Calculated properties

Crystal; Symmetry; Functional; Result
BaAg2BiAs; P4/nmm; r2SCAN+rVV10; "electrons per atom (filled shells, Ba 5p) 6.0; band centre from the Fermi level (filled shells, Ba 5p) -13.77 eV; electrons per atom (filled shells, Ag 4d) 9.8; band centre from the Fermi level (filled shells, Ag 4d) -4.84 eV; electrons per atom (filled shells, Bi 6s) 1.9; band centre from the Fermi level (filled shells, Bi 6s) -10.99 eV"
IrPd4Al5; P4/mmm; r2SCAN; "electrons per atom (filled shells, Ir 5d) 8.2; band centre from the Fermi level (filled shells, Ir 5d) -3.79 eV; electrons per atom (filled shells, Pd 4d) 9.4; band centre from the Fermi level (filled shells, Pd 4d) -4.18 eV; electrons per atom (filled shells, Al 3p) 2.2; band centre from the Fermi level (filled shells, Al 3p) -4.59 eV"
tetragonal ZrSnSb (zirconium tin antimonide); P4/nmm; r2SCAN; "electrons per atom (filled shells, Zr 4d) 3.2; band centre from the Fermi level (filled shells, Zr 4d) -1.83 eV; electrons per atom (filled shells, Sn 5s) 1.3; band centre from the Fermi level (filled shells, Sn 5s) -7.64 eV; electrons per atom (filled shells, Sn 5p) 2.7; electrons per atom (filled shells, Sb 5s) 1.6"
triclinic SrMo₂O₅(SeO₃)₂; P1̄; r2SCAN+rVV10; "electrons per atom (filled shells, Mo 4d) 3.4; band centre from the valence band top (filled shells, Mo 4d) -4.08 eV; electrons per atom (filled shells, Se 4p) 2.1; band centre from the valence band top (filled shells, Se 4p) -4.70 eV; electrons per atom (filled shells, O 2p) 4.8; band centre from the valence band top (filled shells, O 2p) -2.53 eV"
orthorhombic PrCuGe₂ (praseodymium copper germanide); Cmcm; r2SCAN; "electrons per atom (filled shells, Ge 4p) 2.9; band centre from the Fermi level (filled shells, Ge 4p) -3.40 eV"
monoclinic Cs-Au-Ga compound Cs₃Au₃Ga; C2/m; r2SCAN; "electrons per atom (filled shells, Ga 4p) 2.3; band centre from the Fermi level (filled shells, Ga 4p) -2.74 eV"
monoclinic Ce₄ReBr₅ (cerium rhenium bromide); C2/m; r2SCAN+U; "electrons per atom (filled shells, Ce 5d) 1.9; band centre from the Fermi level (filled shells, Ce 5d) -2.87 eV; electrons per atom (filled shells, Ce 4f) 1.2; band centre from the Fermi level (filled shells, Ce 4f) -1.09 eV; electrons per atom (filled shells, Re 5d) 6.1; band centre from the Fermi level (filled shells, Re 5d) -1.74 eV"
monoclinic Sr₆Bi₂NSe; P2₁/c; r2SCAN+rVV10; "electrons per atom (filled shells, Bi 6s) 1.8; band centre from the Fermi level (filled shells, Bi 6s) -11.38 eV; electrons per atom (filled shells, Bi 6p) 4.8; band centre from the Fermi level (filled shells, Bi 6p) -2.82 eV; electrons per atom (filled shells, N 2p) 4.9; band centre from the Fermi level (filled shells, N 2p) -2.98 eV"
orthorhombic C₄H₈N₂O₅; Pnma; r2SCAN+rVV10; "electrons per atom (filled shells, N 2p) 3.9; band centre from the valence band top (filled shells, N 2p) -5.57 eV"
triclinic C₁₅H₁₄ClCuN₃O₆; P1̄; r2SCAN+rVV10; "electrons per atom (filled shells, C 2p) 2.7; band centre from the valence band top (filled shells, C 2p) -5.04 eV; electrons per atom (filled shells, O 2p) 4.6; band centre from the valence band top (filled shells, O 2p) -3.95 eV; electrons per atom (filled shells, Cl 3p) 5.1; band centre from the valence band top (filled shells, Cl 3p) -3.35 eV"
monoclinic PbMnO₃ (lead manganese oxide); P2/c; r2SCAN+U+rVV10; "electrons per atom (filled shells, Pb 6s) 1.7; band centre from the Fermi level (filled shells, Pb 6s) -5.91 eV; electrons per atom (filled shells, Pb 6p) 1.1; band centre from the Fermi level (filled shells, Pb 6p) -2.80 eV; electrons per atom (filled shells, Mn 3d) 4.8; band centre from the Fermi level (filled shells, Mn 3d) -5.43 eV"
monoclinic HgScI₃ (mercury scandium iodide); C2/m; r2SCAN+rVV10; "electrons per atom (filled shells, Hg 5d) 10; band centre from the valence band top (filled shells, Hg 5d) -4.41 eV; electrons per atom (filled shells, Sc 3d) 1.6; electrons per atom (filled shells, I 5p) 5.3; band centre from the valence band top (filled shells, I 5p) -2.21 eV"
triclinic La₂GeO₄(CO₃); P1̄; r2SCAN; "electrons per atom (filled shells, Ge 4p) 1.0; band centre from the valence band top (filled shells, Ge 4p) -3.81 eV; electrons per atom (filled shells, C 2p) 1.4; band centre from the valence band top (filled shells, C 2p) -5.90 eV; electrons per atom (filled shells, O 2p) 4.8; band centre from the valence band top (filled shells, O 2p) -2.45 eV"
FrKSnO3; C2/c; r2SCAN; "electrons per atom (filled shells, O 2p) 5.1; band centre from the valence band top (filled shells, O 2p) -1.62 eV"
monoclinic NH₄B₁₁O₁₆(OH)₂; C2/c; r2SCAN+rVV10; "electrons per atom (filled shells, N 2p) 4.2; band centre from the valence band top (filled shells, N 2p) -6.43 eV; electrons per atom (filled shells, H 1s) 0.4; band centre from the valence band top (filled shells, H 1s) -6.42 eV; electrons per atom (filled shells, B 2p) 1.1; band centre from the valence band top (filled shells, B 2p) -4.82 eV"
tetragonal BaAl₄Sb₂O₁₂; I4/m; r2SCAN; "electrons per atom (filled shells, Sb 5p) 1.1; band centre from the valence band top (filled shells, Sb 5p) -4.58 eV; electrons per atom (filled shells, O 2p) 5.1; band centre from the valence band top (filled shells, O 2p) -2.49 eV"